Computed values

TiTaMnNi (space group #216), on the lattice of TiTaMnIr
functional: AM05
density of states within about 0.2 eV of the Fermi energy: 1.139 states/eV per atom
⟨vF⟩: 2.741 10⁵ m/s
largest atomic spin magnetic moment: 0.000 μB

Co25Ni4 (space group #217)
functional: DFT-r2SCAN
atomic volume: 10.8 Å^3/atom

In7GaP8 (space group #216), vacancy on the Ga sublattice (V_Ga)
functional: DFT-HSE06
remark: further charges may be stable
charge-state transition level (+/3-) referenced to the VBM: 1.09 eV
charge-state transition level (+/3-) under the CBM: 0.32 eV

BaAu3Ge (space group #129)
functional: DFT-r2SCAN
free-carrier plasma energy without interband screening: 4.75 eV
minimum Drude plasma frequency over polarization directions: 4.21 eV
localized surface plasmon resonance quality factor −ε1/ε2 at 633 nm: 0.13
αs (opaque sample): 44 %
fraction of daylight transmitted by a 10-nm-thick film: 31 %
absorptive part ε2 of the interband dielectric function averaged from 800 to 2500 nm: 18

LaTiO3 (lanthanum titanium trioxide) (space group #167)
functional: DFT-HSE06
max. abs. magnetic moment per Ti atom (within atomic spheres): 0.65 μB
observed: LaTiO3 (orthorhombic, Pnma): ordered moment 0.46 μB (for Ti)

Ga6PAs5 (space group #21)
functional: r²SCAN+D3(BJ)-ATM
ΔEf: -0.46 eV atom⁻¹

Ca6Ag5Zn (space group #65)
functional: DFT-r2SCAN
Ca–Ag nearest-neighbor distance: 3.17 Å
Ca–Zn nearest-neighbor distance: 3.17 Å

H (hydrogen) (space group #194)
functional: r²SCAN+D3(BJ)
remark: doubtful: two programs disagree under rVV10
minimum optical phonon frequency ω_min at the Γ point (imaginary modes negative): -131.8 1/cm

BaY4In5 (space group P4/mmm)
functional: DFT-r2SCAN
Y–In nearest-neighbor distance: 3.22 Å
Ba–In nearest-neighbor distance: 3.67 Å

MnFe3Ga (space group #11), (11-2) surface plane
functional: DFT-r2SCAN
surface energy per unit area: 1.97 J/m²

W3La on amorphous HfO2
functional: DFT-r2SCAN
remark: a learned potential made the glass
vacuum work function of the separated metal slab: 2.698 eV
unrelaxed Wad: 2.694 J/m²

SbXeF7 (space group #14)
functional: r²SCAN+rVV10
conduction-band density-of-states effective mass: 2.4 m0
effective density of states at the conduction band edge at 300 K: 9.6e+19 cm^-3
energy difference between the first and second conduction bands: 0.07 eV
mh: 26 m0
hole density-of-states effective mass: 20 m0
valence band effective density of states Nv at 300 K: 2.3e+21 cm^-3

CuZrTiO5 (space group #19)
functional: DFT-r2SCAN
average phonon frequency of the Cu atoms: 205 1/cm
average phonon frequency of the Zr atoms: 200 1/cm
average phonon frequency of the Ti atoms: 334 1/cm
average phonon frequency of the O atoms: 442 1/cm

BiTi2Se6 (space group C2/m)
functional: r²SCAN+rVV10
reflection dip wavelength λ_dip: 480 nm
R_min at the reflectivity dip: 31 %

YCl3 (yttrium trichloride) (space group #12)
functional: BLYP
remark: it relaxed far from the starting structure
computed electronic band gap: 5.05 eV

BiInS2 (space group P21/m)
functional: r²SCAN+rVV10
atomic volume: 27.6 Å^3/atom

InAlSe2 (space group #15)
functional: r²SCAN+rVV10
elastic shear modulus: 14.1 GPa
Young's modulus: 35.5 GPa
transverse contraction ratio: 0.26
crystal density: 4.76 g/cm3
bulk modulus (K): 22.0 GPa
universal anisotropy index (5G_V/GR + KV/KR − 6): 1.5

Ag3IrCl8 (space group C222)
functional: r²SCAN+rVV10
Ag 4d electron count per atom (filled states): 9.7
normalized first moment of the occupied Ag 4d projected density of states about EF: -2.83 eV
Ir 5d electron count per atom (filled states): 7.3
normalized first moment of the occupied Ir 5d projected density of states about EF: -2.86 eV
Cl 3p electron count per atom (filled states): 5.4
normalized first moment of the occupied Cl 3p projected density of states about EF: -3.14 eV

V3SbO10 (space group #1)
functional: DFT-r2SCAN
magnetic moment: 0.00 Bohr magnetons per atom

MgBeSi2As4 (space group I-4)
functional: DFT-HSE06
magnetic moment: 0.00 Bohr magnetons per atom

KLi2LaCl6 (space group #146)
functional: r²SCAN+rVV10
mean K Bader volume: 20.9 Å3
mean Li Bader volume: 3.6 Å3
mean La Bader volume: 22.1 Å3
mean Cl Bader volume: 31.7 Å3

Ba2FeSbSe5 (space group Pnma)
functional: DFT-HSE06
computed electronic band gap: 1.77 eV

Pd3Ni13 (space group P-6m2)
functional: MEAM (force field)
atomic volume: 11.8 Å^3/atom

Ca2NF (calcium nitride fluoride) (space group #227), (100) surface plane, outermost layer Ca, subsurface NF, from the bulk band edges
functional: DFT-r2SCAN
E_vac − E_VBM: 2.99 eV